Formula; Space group; System; Functional; Remark; Net magnetic moment [μB per atom]
Cs2BaNpF8; I-4m2, No. 119; -; r2SCAN meta-GGA; -; 0.25
Fe2RhMn3Ni2; R3m; -; r2SCAN meta-GGA; -; 2.34
Li4Ni3Sn3Nb2O16; Cm; -; r2SCAN+U; -; 0.00
BaSm2PdO5; Pnma, No. 62; -; r2SCAN meta-GGA; 4f moments left out; 0.00
Nb5Ge3; I4/mcm; -; optB86b-vdW; -; 0.00
Cs3TbF6; Fm-3m; -; r2SCAN meta-GGA; -; 0.60
ScSe (scandium monoselenide); P6_3/mmc, No. 194; -; r2SCAN meta-GGA; -; 0.00
La2NiO4; Cmce; -; r2SCAN+U; -; 0.00
Rb2NaU2O7; Cmcm, No. 63; -; r2SCAN+U; -; 0.08
Ce6NbO12; R-3, No. 148; -; r2SCAN+U; -; 0.26
TaV2MoO6; R3; +1.6% biaxial strain in the (0001) plane, other dimensions held; DFT (PBEsol); doubtful: the cells may differ in a second way, such as a distortion that only some of them made, so their differences needn't come from the stated change; 0.31
Ni5SnTe2; I4/mmm, No. 139; -; r2SCAN+rVV10; -; 0.00